Computed values

| Compound | Symmetry | Method | Result |
|---|---|---|---|
| RbMgVF6 | Imma | PBE+U | cell volume (36 atoms) 574.2 Å³ |
| LaSr3Pd | I4mm | OFR2 | cell volume 429.4 Å³; number of formula units Z 2; volume per atom 42.94 Å³ |
| marcasite-type FeSe2 | - | LDA | cell volume 95.66 Å³; number of atoms in the cell 6; volume per atom 15.94 Å³ |
| LiAlTaP3 | Ama2 | PET-MAD-S 1.6 (machine-learned potential) | cell volume 480.3 Å³; number of formula units Z 4; volume per atom 20.01 Å³ |
| A-site-ordered perovskite LaCu3Cr4O12 | - | r²SCAN | cell volume (Z = 2) 389.2 Å³; volume per atom 9.730 Å³ |
| VNiAs | P-62m | GGA-PBEsol | cell volume (Z = 3) 113.2 Å³; volume per atom 12.57 Å³ |
| ReO3Br | Cm | r²SCAN+rVV10 | cell volume (10 atoms) 183.8 Å³ |
| Be3MnN3 | Cmcm | r²SCAN | cell volume (28 atoms) 211.7 Å³ |
| La3MgGa2 | P-3m1 | r²SCAN | cell volume (Z = 2) 337.4 Å³ |
| TaW2 | Fmmm | MACE-MPA-0 (machine-learned potential) | cell volume 201.2 Å³; number of formula units Z 4 |
| CuHg2InSe4 | I-42m | r²SCAN+rVV10 | cell volume (16 atoms) 424.6 Å³; volume per atom 26.54 Å³ |
| Mg5CBi2 | C2/m | r²SCAN+rVV10 | cell volume 667.2 Å³; number of atoms in the cell 32 |
| ZrRuRhZn | Pmmm | r²SCAN | cell volume 60.77 Å³; number of atoms in the cell 4 |
| Cu2GeSeS2 | Cc | SevenNet-0+D3(BJ) (machine-learned potential) | cell volume (Z = 4) 456.1 Å³ |
| Ag2Te3O8 | P21/c | r²SCAN | cell volume (52 atoms) 767.0 Å³; volume per atom 14.75 Å³ |
| Rb3TcH6 | Fm-3m | AM05 | cell volume (40 atoms) 706.6 Å³ |